Calculated properties

Task: estimate the DFT-r2SCAN result for intermetallic Ti4Mn3Ga (Pmmm, no. 47).
Answer: Curie temperature 1060 K, mean field temperature 1280 K and Curie Weiss temperature 1260 K

Q: What does DFT-r2SCAN give for Ba3CaPt2O9 (P-3m1)?
A: The Curie temperature is 226 K, the mean field temperature is 341 K, the Curie Weiss temperature is 341 K and the magnon bandwidth is 383 meV.